DFT-r2SCAN run on BPS4 (space group I-4) finished: volume of the unit cell = 229.8 Å³, number of atoms in the cell = 12, volume per atom = 19.15 Å³
rVV10 run on tetragonal lead(II) oxide finished: volume of the conventional unit cell (4 atoms) = 83.13 Å³, volume per atom = 20.78 Å³
WC run on BaSiSe3 (space group C2/m) finished: unit cell volume = 557.2 Å³, number of atoms in the cell = 20
DFT (LDA) run on rhombohedral AgBiPI (space group #160) finished: unit cell volume (hexagonal axes, Z = 3) = 304.6 Å³, volume per atom = 25.38 Å³
PET-OMat-S (machine-learned potential) run on monoclinic LiCrS2 (space group #12) finished: cell volume = 126.8 Å³, number of atoms in the cell = 8
DFT-PBEsol run on monoclinic MoMnBr5 (space group #15) finished: unit cell volume = 846.0 Å³, number of atoms in the cell = 28
WC run on rhombohedral Sn2SeS3 (space group #166) finished: unit cell volume (hexagonal axes) = 873.6 Å³, number of formula units Z = 6
HSE06+D3 run on monoclinic Mg7Ga8SnSe12S8 (space group #7) finished: cell volume V (72 atoms) = 1554 Å³, volume per atom = 21.58 Å³
r2SCAN+rVV10 run on hexagonal RuNi2Cu (space group #187) finished: conventional cell volume (4 atoms) = 46.12 Å³
r2SCANh run on orthorhombic indium vanadate (space group #62) finished: unit cell volume (24 atoms) = 293.5 Å³, volume per atom = 12.23 Å³
DFT-PBEsol run on rhombohedral GaAl4As5 (space group #160) finished: unit-cell volume (hexagonal axes) = 686.4 Å³, number of formula units Z = 3, volume per atom = 22.88 Å³
DFT (LDA) run on monoclinic NaHgGe (space group #14) finished: cell volume V = 263.2 Å³, number of formula units Z = 4, volume per atom = 21.93 Å³